First-principles data

At the r2SCAN+rVV10 level, Cs2BaInBr5 (Cmc21, no. 36) shows an E_hull of 69 meV atom⁻¹, a cohesive energy (E_coh) of 3.41 eV per atom and a theoretical density of 4.15 g/cc.